DFT results

| crystal | space group | method | remark | result |
|---|---|---|---|---|
| Ta6Mo5Si | Immm | r2SCAN | - | cell volume 395.8 Å³; number of formula units Z 2; volume per atom 16.49 Å³ |
| FeCo$_{4}$ | I4/m, tetragonal | EAM (force field) | - | cell volume (10 atoms) 111.9 Å³ |
| BiAlO$_{3}$ | P4mm, tetragonal | r2SCAN+D3(BJ)-ATM | - | cell volume 58.32 Å³; number of formula units Z 1 |
| ScNi$_{6}$C$_{2}$Te$_{2}$ | Pm, monoclinic | PBEsol | - | cell volume (11 atoms) 157.2 Å³ |
| B11 TiAu | P4/nmm | PET-OMat-S (machine-learned potential) | - | cell volume (Z = 2) 68.50 Å³ |
| Ga2AlSb3 | C222 | PBEsol | - | cell volume (Z = 4) 690.1 Å³ |
| Ni$_{2}$InSi | P6$_{3}$/mmc, hexagonal | r2SCAN | - | cell volume (Z = 2) 109.8 Å³; volume per atom 13.73 Å³ |
| Rh$_{2}$FeSn | I4/mmm, tetragonal | r2SCAN | - | cell volume 119.4 Å³; number of atoms in the cell 8; volume per atom 14.93 Å³ |
| CuPt$_{2}$NiAl$_{4}$ | Pmmm, orthorhombic | MS-B86bl | - | cell volume 107.4 Å³; number of atoms in the cell 8; volume per atom 13.42 Å³ |
| TaNbC | P3m1, trigonal | AM05 | - | cell volume 41.03 Å³; number of atoms in the cell 3 |
| Cs$_{2}$Ag$_{2}$GeS$_{4}$ | Pccm, orthorhombic | r2SCAN | - | cell volume 521.1 Å³; number of atoms in the cell 18; volume per atom 28.95 Å³ |
| In$_{3}$GaAlN$_{5}$ | Cm, monoclinic | SevenNet-l3i5 (machine-learned potential) | - | cell volume 280.0 Å³; number of atoms in the cell 20; volume per atom 14.00 Å³ |
| ordered K0.5Na0.5CdP | No. 51 | r2SCAN+rVV10 | - | cell volume 298.6 Å³; number of atoms in the cell 12 |
| NaAgFe2S4 | Pc | r2SCAN | - | cell volume 350.2 Å³; number of formula units Z 2; volume per atom 21.89 Å³ |
| Sn2GeTe3 | P-3m1 | LDA | - | cell volume (6 atoms) 170.1 Å³; volume per atom 28.35 Å³ |
| MnP-type PdSi | Pnma | SevenNet-0 (machine-learned potential) | doubtful: it relaxed to a cell whose proportions differ from the given one's by over 8% | cell volume (Z = 4) 118.5 Å³; volume per atom 14.82 Å³ |